Computed values

## C14H20CuN4O12Zn (No. 2)
r2SCAN+rVV10 results
elastic modulus c44: 6.0 GPa
elastic modulus c55: 6.8 GPa
elastic modulus c66: 5.4 GPa
elastic modulus c14: -1.9 GPa
elastic modulus c15: 1.7 GPa
elastic modulus c16: 0.8 GPa